According to r²SCAN, tetragonal La2RhPd3As4 (P-4m2) has a per-atom electron population of the occupied La(5d) states of 2.1, a La 5d-band center vs. E_F (occupied states) of -2.79 eV, a per-atom electron population of the occupied La(4f) states of 0.2, a La 4f-band center vs. E_F (occupied states) of -2.01 eV, a per-atom electron population of the occupied Rh(4d) states of 8.4 and a Rh 4d-band center vs. E_F (occupied states) of -2.35 eV. According to r²SCAN+rVV10, Sc3Te4 (Pbam) has a C11 of 81.8 GPa, a C12 of 28.4 GPa, a C13 of 29.0 GPa, a C22 of 85.6 GPa, a C23 of 26.2 GPa and a C33 of 87.7 GPa. At the r²SCAN level, tetragonal ScNiAs2 (P4/nmm) shows a scandium 3d density of states at the Fermi energy per eV per scandium atom of 0.79, a nickel 3d density of states at the Fermi energy per eV per nickel atom of 1.33, an arsenic 4s density of states at the Fermi energy per eV per arsenic atom of 0.027 and an arsenic 4p density of states at the Fermi energy per eV per arsenic atom of 0.45. According to r²SCAN+rVV10 shifted to the HSE06 gap, rhombohedral Tl4CeBi3S8 (R-3m) has a zero-frequency electronic refractive index of 3.18, a clamped-ion dielectric permittivity ε(∞) of 10.1, a n(589 nm) of 3.46, a Δn(λ → ∞) of 0.009, a birefringence value (Δn) at λ = 589 nm of 0.110 and a direct-transition absorption onset at α = 1 × 10⁴ cm⁻¹ of 1.15 eV. According to r²SCAN, monoclinic NbFePt4 (C2/m) has a niobium 4d density of states at the Fermi energy per eV per niobium atom of 0.73, an iron 3d density of states at the Fermi energy per eV per iron atom of 0.75 and a platinum 5d density of states at the Fermi energy per eV per platinum atom of 0.31. According to r²SCAN, orthorhombic Ir2PtAl3 (Cmmm) has a ρ_calc of 13.27 g/cm³, an average nearest-neighbour interatomic distance of 2.614 Å, an a-axis length of 4.063 Å, a lattice constant b of 12.20 Å, a unit-cell edge length c of 3.335 Å and a mean bond length between the Ir site and its 14 nearest neighbours of 2.797 Å. According to r²SCAN+rVV10, rhombohedral BaSrRhZn (R3m) has a Pugh's ratio B/G of 2.93, a longitudinal sound velocity of 2.71 km/s, a transverse acoustic velocity of 1.31 km/s, a Debye velocity of 1.48 km/s, a Θ_D of 136 K and a minimum lattice contribution to the thermal conductivity of 0.28 W/(m K). At the r²SCAN+U level, BaV13O18 (P1) shows a C45 of -4.7 GPa, a C46 of -18.6 GPa and a C56 of -3.5 GPa.